First-principles data

As2BaHg2O8 [P-1, triclinic], (102) face | r2SCAN | surface formation energy: 0.39 J/m²
Au2PdY3 [P4/mmm, tetragonal] | r2SCAN | heat of formation: -0.90 eV per atom
Sc4AsTe4 [I4/m] | MACE-MPA-0 (machine-learned potential) | compression modulus: 46 GPa
CoNi4Zn [P4/mmm, tetragonal] | r2SCAN | width of the hyperbolic region: 0.00 eV | ⟨ε2^inter⟩ (800–2500 nm): 58
Al3Fe4Mo [P4/mmm, tetragonal] | r2SCAN | shear modulus of elasticity: 77.5 GPa | Young modulus: 196 GPa | Poisson's coefficient ν: 0.26 | theoretical density: 6.48 g/cc | bulk modulus: 135 GPa | universal anisotropy factor AU: 1.7
B24CMg2 [P-4n2, tetragonal], evaluated at temperature T = 600 K | r2SCAN | phonon frequency below which 50% of the heat is carried: 186 cm-1 | phonon frequency below which 90% of the heat is carried: 464 cm-1
Ru2Si4Zr3 [C2/m, monoclinic] | r2SCAN | lightness (L*): 76 | CIELAB red-green coordinate a*: 1 | b* coordinate in CIELAB colour space: 2 | chroma C*: 2
CaFSbSe2 [P4/nmm, tetragonal] | r2SCAN+rVV10 (remark: may be too low, without LO-TO splitting) | maximum phonon wavenumber: 351 cm-1